PBE predicts that zinc-blende ZnSe (space group F-43m) has a cell volume of 188.3 Å³ and a number of formula units Z of 4.

PBE gives V2O5 (space group I4/mmm) a cell volume of 218.2 Å³ and a number of atoms in the cell of 14.